Computed values

Compound & Symmetry & Case & Theory & Seebeck coefficient at 300 K (doping 1e+18 per cm³) [μV/K] & Seebeck coefficient at 300 K (doping 1e+19 per cm³) [μV/K] & Seebeck coefficient at 300 K (doping 1e+20 per cm³) [μV/K] \\
\hline
Mg$_{2}$BaSe$_{3}$ & Immm & conduction electrons & r2SCAN + spin-orbit coupling & -387 & -198 & -62 \\